Computed values

CuGa3Sr4 (space group Pmm2) was studied in DFT (r2SCAN), where its mean Bader charge (Sr) equals 1.26 e, its mean Bader charge (Cu) equals -1.15 e and its mean Bader charge (Ga) equals -1.30 e.
AgPd2Te4 (space group P2/m) was studied in r2SCAN+rVV10, where its states at the Fermi level per eV per atom of its element (Ag 4d) equals 0.060, its states at the Fermi level per eV per atom of its element (Pd 4d) equals 0.31, its states at the Fermi level per eV per atom of its element (Te 5s) equals 0.030 and its states at the Fermi level per eV per atom of its element (Te 5p) equals 0.44.
Ga5Ni2Sc5 (space group C2/m) was studied in DFT (r2SCAN), where its reflectance (450 nm) equals 51 %, its reflectance (550 nm) equals 52 %, its reflectance (633 nm) equals 50 % and its reflectance (650 nm) equals 50 %.
CdSSnTe (space group I-4m2) was studied in DFT (r2SCAN), where its density equals 6.162 g/cm³, its mean distance to the nearest neighbour equals 2.810 Å, its lattice constant a equals 5.981 Å, its lattice constant c equals 11.78 Å and its mean distance from the Cd site to its 6 nearest neighbours equals 2.979 Å.
C4CaN4S4Sn (space group C2) was studied in hybrid DFT (HSE06), where its lowest optical phonon at the zone centre (negative if imaginary) equals -32.41 cm⁻¹.
LaNi2BiAs (space group P4/nmm) was studied in DFT (r2SCAN), where its states at Fermi level with spin-orbit coupling equals 0.40 per eV per atom.
Br5Cs2Ni (space group P4/mmm) was studied in hybrid DFT (HSE06), where its bulk modulus equals 10 GPa.
Tb on Y's site in Y3CuGeSe7 (space group P63) (in the growth that favours it most) was studied in r2SCAN with HSE06 band edges, where its formation energy with Fermi level at valence band top (charge +1) equals -0.01 eV and its formation energy with Fermi level at valence band top (charge 0) equals 0.01 eV.
Within HSE06 with spin–orbit coupling, electrons in Mg2SnGeP4 (space group I-4) is found to have a Seebeck coefficient at 900 K (doping 1e+18 per cm³) of -708 μV/K, a Seebeck coefficient at 900 K (doping 1e+19 per cm³) of -510 μV/K, a Seebeck coefficient at 900 K (doping 1e+20 per cm³) of -317 μV/K and a Seebeck coefficient at 900 K (doping 1e+21 per cm³) of -151 μV/K.
Within hybrid DFT (HSE06), O_i-Ta_Zr in monoclinic O2Zr (space group P21/c) (remark: Ta_Zr–O_i(+1) is lower with its parts further apart) is found to have a net spin moment (charge +1) of 0 μB.
AsCdI (space group P21/m) (ε_biax = +3% in the (001) plane, all other strains zero) was studied in r2SCAN+D3(BJ), where its theoretical band gap equals 0.0 eV.
I5InSn2 (space group I4/mcm) was studied in r2SCAN+rVV10, where its energy above hull equals 12 meV/atom, its cohesive energy equals 2.62 eV/atom, its density equals 5.60 g/cm³ and its formation energy with spin-orbit coupling equals -0.492 eV/atom.
Within DFT (r2SCAN), FK5Mo4O14 (space group C2/c) is found to have an energy of formation of -2.3 eV/atom.
Within DFT-PBEsol, the (112) surface of Rh2SnTi (space group I4/mmm) is found to have a surface energy of 1.6 J/m2.
Within DFT (r2SCAN), Ir2SiZn (space group Cmcm) is found to have an electrons per atom (filled shells, Ir 5d) of 8.2, a band centre from the Fermi level (filled shells, Ir 5d) of -3.47 eV, an electrons per atom (filled shells, Zn 3d) of 10, a band centre from the Fermi level (filled shells, Zn 3d) of -7.56 eV, an electrons per atom (filled shells, Si 3p) of 2.8 and a band centre from the Fermi level (filled shells, Si 3p) of -5.62 eV.
BaBiRhSb (space group Cmcm) was studied in r2SCAN+rVV10, where its states at the Fermi level equals 0.47 per eV per atom.
Within DFT (r2SCAN), Al2S4Sr (space group Cccm) is found to have a rms displacement along one axis at 298 K (Sr) of 0.113 Å, a rms displacement along one axis at 298 K (Al) of 0.097 Å and a rms displacement along one axis at 298 K (S) of 0.102 Å.
CaMgIn (space group I4/mmm) was studied in r2SCAN+SOC, where its energy of formation equals -0.4 eV/atom.
Within r2SCAN with HSE06 band edges, F on Se's site in β-Ga2Se3 (space group Cc) (site 4a at 0.13 0.41 0.36, in the growth that favours it most) is found to have a formation energy with Fermi level at valence band top (charge +1) of -0.12 eV and a formation energy with Fermi level at valence band top (charge -1) of 2.73 eV.
Within DFT (r2SCAN), the (100) surface of O6Ru2Ti (space group P21212) is found to have a surface energy of 1.4 J/m2.
Ag9Au (space group P4/mmm) was studied in r2SCAN+SOC, where its energy of formation equals 0.0 eV/atom.
Within r2SCAN+U, F6FeV (space group R-3) (for T = 300 K) is found to have a cubic forces at classical thermal displacements percent of harmonic of 19, a four phonon percent of heat carrying phonons scattering of 10 and a tunnelling percent of conductivity of 6.
AuCuLa3 (space group Cmcm) was studied in DFT (r2SCAN), where its electrons per atom (filled shells, Au 5d) equals 9.5 and its band centre from the Fermi level (filled shells, Au 5d) equals -4.98 eV.
AsCs3O4 (space group P63) was studied in DFT-PBEsol, where its static permittivity equals 6.